rhombohedral niobium disulfide (space group R-3m) was studied in r²SCAN+rVV10, where its ρλ along the worst axis equals 114 ×10⁻¹⁶ Ω m². Within DFT-r2SCAN, Ni6Zn5Al (space group P2/m) is found to have a ρλ along the worst axis of 14.6 ×10⁻¹⁶ Ω m². Within DFT-r2SCAN, hexagonal LaCuZn3 (space group P63/mmc) is found to have a ρλ along the worst axis of 19.6 ×10⁻¹⁶ Ω m². tetragonal Hf2MnCu (space group P4/mmm) was studied in DFT-r2SCAN, where its ρλ along the worst axis equals 21.8 ×10⁻¹⁶ Ω m² and its spin polarization of the current equals 14 %. Within r²SCAN+rVV10, orthorhombic La5P4Te (space group Immm) is found to have a ρλ along the worst axis of 56.4 ×10⁻¹⁶ Ω m². tetragonal Sr5In4Sn (space group P4/mmm) was studied in DFT-r2SCAN, where its ρλ along the worst axis equals 26.2 ×10⁻¹⁶ Ω m². tetragonal Zr6MoPd (space group I4/mmm) was studied in DFT-r2SCAN, where its ρλ along the worst axis equals 16.7 ×10⁻¹⁶ Ω m². Ca2RhGe2 (space group P4/mbm) was studied in DFT-r2SCAN, where its ρλ along the worst axis equals 30.2 ×10⁻¹⁶ Ω m². hexagonal Ti3Fe2Ga3 (space group P-62m) was studied in DFT-r2SCAN, where its ρλ along the worst axis equals 23.5 ×10⁻¹⁶ Ω m² and its spin polarization of the current equals 30 %. Within DFT-r2SCAN, rhombohedral SrNiRhCu (space group R3m) is found to have a ρλ along the worst axis of 70.2 ×10⁻¹⁶ Ω m². tetragonal Sr2Pt3InSi4 (space group P-4m2) was studied in DFT-r2SCAN, where its ρλ along the worst axis equals 23.4 ×10⁻¹⁶ Ω m². hexagonal Ni6ZnSb (space group P-6m2) was studied in DFT-r2SCAN, where its ρλ along the worst axis equals 25.4 ×10⁻¹⁶ Ω m². Within r²SCAN+rVV10, monoclinic Y6Ge2As3Te (space group C2/m) is found to have a ρλ along the worst axis of 60.4 ×10⁻¹⁶ Ω m². Within DFT-r2SCAN, La2Pd4PtGe3 (space group P-4m2) is found to have a ρλ along the worst axis of 31.6 ×10⁻¹⁶ Ω m². monoclinic Ca6Rh2N (space group P21/c) was studied in DFT-r2SCAN, where its ρλ along the worst axis equals 59.7 ×10⁻¹⁶ Ω m². tetragonal TaSe4 (space group P4/mcc) was studied in DFT-r2SCAN, where its ρλ along the worst axis equals 59.8 ×10⁻¹⁶ Ω m².